Calculated properties

crystal; symmetry; functional; remark; result
CsBaCl3; P4/mbm; PBEsol+D3; -; maximum phonon frequency at Γ (simulation cell) 228.7 cm-1
InGaSTe; P3m1; PBEsol+D3(BJ); -; maximum phonon frequency at Γ (simulation cell) 270.0 cm-1
Ba2CaSeO6; Fm-3m; HSE06; -; "maximum phonon frequency at Γ (simulation cell) 740.0 cm-1; formation energy referenced to the R-3 phases of Ba3SeO6 and Ca3SeO6 -100.6 meV per atom"
AuAlS2; I-42d; MACE-MPA-0+D3(BJ) (machine-learned potential); doubtful: it relaxed to a cell whose proportions differ from the given one's by over 8%; maximum phonon frequency at Γ (simulation cell) 420.6 cm-1